Simulation summary

orthorhombic Ce2GdPt3Pb3 in Amm2, No. 38
functional: r2SCAN
atomic volume: 23.9 A^3/atom

Al2O3/Cr3Cu interface
functional: r²SCAN with HSE06 band edges
remark: a learned potential made the glass; doubtful
p-SBH: 4.304 eV

tetragonal Sc8SnSb5 in I-4, No. 82
functional: r²SCAN+rVV10
bulk elastic modulus: 79 GPa

orthorhombic KHO in Cmc21, No. 36
functional: PBEsol
static relative permittivity: 8.6

Ti2Mn4Al3 in P-3m1, (02-23) surface
functional: RPBE
RPBE-calculated hydrogen adsorption energy ΔE_H*: -0.556 eV

trigonal CaMn8S16 in P-3m1, No. 164
functional: r²SCAN+rVV10
root-mean-square displacement of Ca along one axis at 298 K: 0.111 Å
root-mean-square displacement of Mn along one axis at 298 K: 0.087 Å
root-mean-square displacement of S along one axis at 298 K: 0.095 Å

tetragonal LiBiPt2O4 in P4/nmm, No. 129
functional: r2SCAN
E_form: -1.14 eV atom⁻¹

ZrSi2 on Si(001)
functional: r2SCAN
interfacial energy per unit area (γ_int): 0.97 J/m^2

trigonal EuInAlGe2 in P3m1, No. 156
functional: rev-vdW-DF2+U
net magnetic moment μ: 1.40 μB per atom

monoclinic La4RuPd2 in C2/m, No. 12
functional: r2SCAN
nearest-neighbour bond length d(La–Ru): 2.76 Å
Pd–Pd nearest-neighbor distance: 2.92 Å

cubic MgRhPtIn in F-43m, No. 216
functional: r2SCAN
remark: elastically unstable
volumetric mass density: 11.3 g/cm^3

tetragonal BaYCuCoO5 in P4mm, No. 99, at 300 kelvin
functional: r²SCAN+U
heat-carrier mean free path (median): 16 nm
median group speed of heat-conducting phonon modes: 2.8 km s⁻¹
median lifetime of heat-carrying phonons: 6.1 ps